DFT results

r2SCAN+rVV10 predicts that orthorhombic ordered BaSe$_{0.25}$S$_{0.75}$ in No. 65 has a mean Bader effective charge Q$_{B}$ of Ba of 1.46 e, a mean Bader effective charge Q$_{B}$ of Se of -1.43 e and a mean Bader effective charge Q$_{B}$ of S of -1.47 e.